Calculated properties

monoclinic Ga<sub>8</sub>Se<sub>3</sub>S<sub>5</sub> (Cm, No. 8) by LDA (remark: doubtful: it includes the strain energy of another functional's geometry) -> energy of mixing from GaSe and GaS in the P63/mmc structure 6.915 meV/atom